HSE run on ZB AsGa, complex of Ga on the As site and an As vacancy defect (remark: Ga_As–v_As(-3) can rearrange into a lower defect; Ga_As–v_As can rearrange into a lower defect; v_As can rearrange into a lower defect) finished: complex binding energy (Fermi level at the conduction band minimum, energy released on pairing) = 0.08 eV
PBE0 run on B4 OZn, complex of In at the Zn position and a Zn vacancy defect finished: complex binding energy ((In(Zn)-Vac(Zn))• from In(Zn)• + Vac(Zn)×, energy released on pairing) = 0.48 eV, complex binding energy ((In(Zn)-Vac(Zn))× from In(Zn)• + Vac(Zn)′, energy released on pairing) = 0.80 eV, complex binding energy ((In(Zn)-Vac(Zn))′ from In(Zn)• + Vac(Zn)′′, energy released on pairing) = 1.09 eV